formula & symmetry & system & functional & remark & dissociative adsorption barrier of gas-phase CO$_{2}$ (RPBE) [eV] & DFT-RPBE energy of side-by-side CO$_{2}$ dissociation products [eV] & RPBE transition-state energy for CO$_{2}$ dissociation [eV] \\
\hline
monoclinic AsSeTe & No. 12 & (20$\bar{1}$) slab & RPBE & on (20−1), C nearest to Te, O to As & 2.533 & 2.28 & 2.53 \\